Calculated properties

* GeHfO₃ (R3m, #160): DFT-PBEsol enthalpy of formation -2.59 eV per atom
* BaY4Au5 (P4/mmm): DFT-r2SCAN enthalpy of formation -0.87 eV per atom
* Ba₂Pt₂Sb (C2/c, #15): r²SCAN+rVV10 enthalpy of formation -0.95 eV per atom
* HfTeF₂ (R3m, #160): DFT-PBEsol enthalpy of formation -2.43 eV per atom
* Ti₃Cr₂C₂N₃ (R3m, #160): SCAN+rVV10 (remark: doubtful: it includes the strain energy of another functional's geometry) enthalpy of formation -1.16 eV per atom
* Ba₂MgIr₄Ge₄ (Cmcm, #63): DFT-r2SCAN enthalpy of formation -0.68 eV per atom
* K₃CePa₃Se₈ (R3̄m, #166): r²SCAN+rVV10 enthalpy of formation -1.67 eV per atom
* Ba₄PBr₂Cl (P2/m, #10): r²SCAN+rVV10 enthalpy of formation -1.96 eV per atom